We ran PBEsol on Nb2GaSb3 in P-4m2 and found that its total magnetic moment is 0.00 μB per formula unit. We ran r2SCAN on ThPd8 in I4/mmm and found that its total magnetic moment is 0.00 μB per formula unit. We ran r2SCAN on MgBeMn2Te4 (magnesium beryllium manganese telluride) in Cm and found that its total magnetic moment is 0.00 μB per formula unit. When FeSbO4 in P2/c is calculated with r2SCAN, the total magnetic moment is 0.00 μB per formula unit. We ran r2SCAN+rVV10 on Ga2TiS5 (gallium titanium sulfide) in P21/c and found that its total magnetic moment is 0.00 μB per formula unit. When Mg31NbC48 in Cm is calculated with r2SCAN, the total magnetic moment is 0.00 μB per formula unit. When Fe2As (iron arsenide) in P4/nmm is calculated with r2SCAN, the total magnetic moment is 0.00 μB per formula unit. We ran PBEsol on LiTaO2 (lithium tantalum oxide) in R3m and found that its total magnetic moment is 0.00 μB per formula unit. When KMnVTe3 in P21/m is calculated with r2SCAN+rVV10, the total magnetic moment is 0.00 μB per formula unit. When Ho2Fe6BC3 in P-6m2 is calculated with PBEsol (remark: another spin order may be lower), the total magnetic moment is 9.08 μB per formula unit. We ran HSE06 on Bi2Ga2Al2O9 (bismuth gallium aluminum oxide) in Pbam and found that its total magnetic moment is 0.00 μB per formula unit. When Pt3InGa2 intermetallic in P6/mmm is calculated with PBEsol, the total magnetic moment is 0.00 μB per formula unit. When Cu3PdSbSe5 in P1 is calculated with r2SCAN+rVV10, the total magnetic moment is 0.00 μB per formula unit. We ran r2SCAN on L12 Ni3Pt in Pm-3m and found that its total magnetic moment is 2.91 μB per formula unit. When KMnI3 in Pnma is calculated with r2SCAN+U+rVV10, the total magnetic moment is 0.00 μB per formula unit. When MgMoN2 (magnesium molybdenum nitride) in P63/mmc is calculated with r2SCAN, the total magnetic moment is 0.00 μB per formula unit.